Simulation summary

monoclinic Rb$_{2}$GeS$_{3}$ in No. 12 by r2SCAN+rVV10 -> unit cell volume 718.8 Å³, number of atoms in the cell 24, volume per atom 29.95 Å³
tetragonal HfZrNi$_{2}$Si$_{4}$ in No. 99 by MACE-MPA-0 (machine-learned potential) -> unit cell volume (8 atoms) 120.5 Å³, volume per atom 15.06 Å³
tetragonal Ti$_{2}$PtGa in No. 123 by r²SCAN -> unit cell volume (4 atoms) 62.12 Å³
orthorhombic In$_{3}$B$_{2}$As$_{5}$ in No. 44 by r2SCAN+rVV10 -> unit cell volume (Z = 2) 428.4 Å³
wurtzite zinc selenide by GGA-PBE -> unit cell volume 94.00 Å³, number of atoms in the cell 4
Zn₃SSeTe in P3m1, trigonal by Stillinger-Weber (force field) -> unit cell volume (Z = 1) 143.4 Å³
tetragonal Ca$_{2}$CdNiO$_{6}$ in No. 123 by GGA-PBEsol -> unit cell volume 122.8 Å³, number of atoms in the cell 10
tetragonal IrCu in No. 123 by MACE-MPA-0 (machine-learned potential) -> unit cell volume (2 atoms) 26.61 Å³
ZrMnZn3Cu in R3m by r²SCAN -> unit cell volume (hexagonal axes) 264.9 Å³, number of formula units Z 3
monoclinic BiSbTe$_{3}$ in No. 12 by PET-OMAD-S+D3(BJ) (machine-learned potential) -> unit cell volume (20 atoms) 611.6 Å³
CaIn2P2 in R-3m by GGA-PBEsol -> unit cell volume (hexagonal axes, 15 atoms) 362.5 Å³, volume per atom 24.17 Å³
orthorhombic CsLaCdSe$_{3}$ in No. 63 by r2SCAN+rVV10 -> unit cell volume 801.6 Å³, number of formula units Z 4
tetragonal BeCd$_{2}$Hg$_{2}$Se$_{5}$ in No. 119 by PET-OMat-S (machine-learned potential) -> unit cell volume 547.7 Å³, number of atoms in the cell 20
orthorhombic HgCdPI in No. 51 by r2SCAN+rVV10 -> unit cell volume (16 atoms) 499.4 Å³
Gd2AuON in P3m1 by r²SCAN -> unit cell volume 95.65 Å³, number of formula units Z 1
tetragonal Ba$_{3}$SrMg$_{4}$ in No. 123 by PET-MAD-S 1.6 (machine-learned potential) -> unit cell volume (8 atoms) 326.2 Å³